First-principles data

Cs2Mo4O13 [R3], temperature: 300; r²SCAN+U; r²SCAN+U Boltzmann transport lattice thermal conductivity κ_lat along [001] at 300 K 0.53 W/m·K